Simulation summary

CsCaNpCl6 (P-31c) by r²SCAN+rVV10 => cell volume (Z = 2) 649.8 Å³
AgCsF6Pt (P312) by LDA => cell volume (Z = 1) 173.0 Å³
Ba2Cd2HNd2 (I-4) by r²SCAN+rVV10 => cell volume (28 atoms) 893.8 Å³, volume per atom 31.92 Å³
zinc-blende gallium nitride by rev-vdW-DF2 => cell volume (8 atoms) 94.29 Å³